SrSi2 [P-3m1]
functional: r2SCAN meta-GGA
single-crystal elastic constant C11: 138 GPa
single-crystal elastic constant C12: 46.6 GPa
single-crystal elastic constant C13: 30.4 GPa
single-crystal elastic constant C33: 78.2 GPa
single-crystal elastic constant C44: 47.3 GPa
single-crystal elastic constant C14: -22.7 GPa

intermetallic Al2ScPd2 [#12]
functional: GGA-PBEsol
softest optical mode frequency at q = 0 (negative if unstable): 89.96 cm⁻¹
electron-phonon coupling constant λ: 0.513
electronic MFP λe (T = 300 K): 5.215 nm